We ran r²SCAN + SOC on indium(III) telluride (space group Cc) (remark: The undoped crystal's own electrons and holes change the coefficient by 10 μV/K or more up to 10¹⁸ per cm³ at 900 K, and the second set's often at heavier doping and lower temperature too. Those values hang on the gap, and on giving electrons and holes the same relaxation time. r2SCAN usually makes a gap too narrow. HSE06 gives these bands a gap of 1.03 eV) and found that its undoped conductivity over relaxation time (600 K) is 0.0018 ×10¹⁸ per Ω m s and its undoped conductivity over relaxation time (900 K) is 0.039 ×10¹⁸ per Ω m s.
We ran r²SCAN on CrPd14Ge (space group P4/mmm) and found that its site moments (Cr) is 3.29 μB.
When Rb2Na3TlI6 (space group C2/m) is calculated with r²SCAN+rVV10, the band centre from the valence band top (filled shells, I 5p) is -1.23 eV.
When RbBaNbS4 (space group P2_1/m) is calculated with r²SCAN+rVV10, the shear modulus is 8.1 GPa, the Young's modulus is 21.3 GPa, the Poisson ratio is 0.31, the density is 3.43 g/cm³, the hydrostatic bulk modulus is 17.5 GPa and the universal anisotropy index is 2.5.
When W2Ir3Zn (space group P4/mmm) is calculated with PBEsol, the reflectance at 589 nm is 59.83 %, the refractive index at 589 nm is 4.071, the extinction coefficient at 589 nm is 3.850, the refractive index at 193 nm is 1.522 and the extinction coefficient at 193 nm is 2.511.
When GeSiON2 (space group Cm) is calculated with r²SCAN, the elastic constant (C44) is 48.9 GPa, the elastic constant (C55) is 121 GPa, the elastic constant (C66) is 63.5 GPa, the elastic constant (C15) is -1.8 GPa, the elastic constant (C25) is 2.2 GPa and the elastic constant (C35) is 0.9 GPa.
We ran r²SCAN on Ti2Mo3Si3 (space group Ibam) and found that its nearest neighbours (Mo–Mo) is 2.47 Å, its nearest neighbours (Si–Si) is 2.47 Å, its nearest neighbours (Mo–Si) is 2.55 Å and its nearest neighbours (Ti–Si) is 2.57 Å.
We ran r²SCAN on yttrium scandate (space group P6_3cm) and found that its highest polar longitudinal frequency is 714 cm-1.
We ran r²SCAN on Mn3Rh4Sn (space group I4/mmm) and found that its calculated band gap is 0.00 eV.
We ran r²SCAN+rVV10 on Nb3Te (100) on top of HfN (100) and found that its work of separation is 2.73 J/m², its shortest distance across is 2.20 Å and its contact potential is 1.49 eV.
We ran HSE06 on PbY2IrO8 (space group Cmmm) and found that its calculated least direct gap is 0.80 eV.
We ran r²SCAN+D3(BJ) on C2H6Zn (space group P2_1/c) (pressure: 2 GPa) and found that its longest distance from Zn to its first shell of neighbours is 1.928 Å and its change in volume is -13.11 %.
When a rhombohedral Ga2O3 (0001)/rhombohedral Al2O3 (0001) junction is calculated with r²SCAN+rVV10 with HSE06 band edges, the valence offset (film less substrate) is -0.00235 eV and the conduction offset (film less substrate) is -3.56 eV. In experiments on the interface of Al2O3 with Ga2O3, the valence band offset is 0.7 eV (Ga2O3's edge is the higher, Al2O3 by ALD, XPS Kraut method). In experiments on the interface of Ga2O3 with Al2O3, the conduction band offset is 2.23 eV (Al2O3's edge is the higher, film, ALD Al2O3, type I, error 0.6 eV, XPS and REELS gaps).
We ran PBEsol+D3(BJ) on the Ag2Te3(010) surface (space group Immm) (13.0 Å thin film) and found that its calculated band gap is 0.00 eV.
We ran r²SCAN with HSE06 band edges on a Ga vacancy in Sr2ScGaO5 (space group Ima2) (remark: further charges may be stable) and found that its unpaired electrons (charge +3) is 0.00, its unpaired electrons (charge +2) is 1, its unpaired electrons (charge +1) is 2, its unpaired electrons (charge 0) is 1, its unpaired electrons (charge -2) is 1 and its unpaired electrons (charge -3) is 0.00.
We ran r²SCAN+D4 on GeSbSe (space group Pnna) and found that its volume is 30.0 Å³ per atom.
When a-(SnO2)0.555(In2O3)0.2(Ga2O3)0.09(ZnO)0.155 is calculated with r²SCAN+rVV10 (remark: a learned potential made the glass), the density is 6.462 g/cm³, the Young's modulus is 121.751 GPa, the mean coordination of the cations is 5.502, the mean bond length is 2.070 Å and the formation energy is -1.790 eV/atom.
We ran r²SCAN on La5Si3C (space group P63/mcm) and found that its states at the Fermi level per eV per atom of its element (La 5d) is 0.66, its states at the Fermi level per eV per atom of its element (La 4f) is 0.11, its states at the Fermi level per eV per atom of its element (Si 3p) is 1.13 and its states at the Fermi level per eV per atom of its element (C 2p) is 0.88.
We ran r²SCAN+rVV10 on C8H8Br2O (space group P2_1) and found that its electron mass (at 4° from the normal to the bc plane) is 3.0 m_e, its electron mass (at 4° from c) is 7.4 m_e and its electron mass (along b) is 11 m_e.
We ran PBEsol on ScInAl2O6 (space group P-3m1) and found that its lowest optical phonon at the zone centre (negative if imaginary) is 110.0 cm⁻¹, its mean electronic relative permittivity is 4.048, its long-wavelength refractive index (mean over directions) is 2.012 and its birefringence (extraordinary less ordinary index) is -0.070.
When the (010) surface of BiCd2O2(AsO4) (space group Cmc21) (ending in 2 O over OAs) is calculated with r²SCAN, the tensile surface stress averaged over directions is 0.7 N/m.
We ran r²SCAN + SOC on hole carriers in Sr2MgBi2 (space group Cmc2_1) (remark: The undoped crystal's own electrons and holes change the coefficient by 10 μV/K or more up to 10¹⁸ per cm³ at 600 K and up to 10¹⁹ at 900 K, and the second set's often at heavier doping and lower temperature too. Those values hang on the gap, and on giving electrons and holes the same relaxation time. r2SCAN usually makes a gap too narrow. HSE06 gives these bands a gap of 0.47 eV) and found that its highest power factor over relaxation time (300 K) is 3.9 ×10¹⁰ W/(m K² s), its highest power factor over relaxation time (600 K) is 11 ×10¹⁰ W/(m K² s) and its highest power factor over relaxation time (900 K) is 19 ×10¹⁰ W/(m K² s).
We ran r²SCAN with HSE06 band edges on a B-for-C substitution in antifluorite beryllium carbide and found that its transition level above valence band (0/-1) is 0.05 eV and its transition level below conduction band (0/-1) is 1.86 eV.
We ran PET-OMAD-S (machine-learned potential) on Sr2PtAuAl12 (space group I4/mmm) and found that its volume is 20.0 Å³ per atom.
When Ag on Sb's site in AgGeSbO5 (space group C2/c) (in the growth that favours it most) is calculated with r²SCAN with HSE06 band edges (remark: further charges may be stable), the formation energy with Fermi level at valence band top (charge -2) is 7.31 eV and the formation energy with Fermi level at valence band top (charge -3) is 9.91 eV.
When Sr4Mg3Ga2 (space group C2/m) is calculated with r²SCAN, the absorption of a small sphere in water (400 to 700 nm) is 30 μm²/μm³ and the absorption of a small sphere in water (700 to 1350 nm) is 5.7 μm²/μm³.
We ran optB86b-vdW on La2LiCuZn4 (space group Amm2) and found that its calculated band gap is 0.00 eV.
We ran r²SCAN+U on TiNb2O5 (space group P1) and found that its density is 5.73 g/cm³ and its energy above competing phases is 137 meV/atom.
We ran r²SCAN+D4 on berthierite (FeSb2S4) and found that its spin moment of Fe is 3.35 μB.
When SrRuZn3 (space group Pm-3m) is calculated with r²SCAN, the permittivity at 633 nm (ε1) is 2.0 and the permittivity at 633 nm (ε2) is 3.9.
When cinnabar-type mercury telluride (ε_biax = -1% in the (11-20) plane) is calculated with HSE06, the strain normal to the (11-20) plane is 0.346 %.
When K2Tl2PtO6 (space group C2/m) is calculated with HSE06, the calculated band gap is 2.40 eV.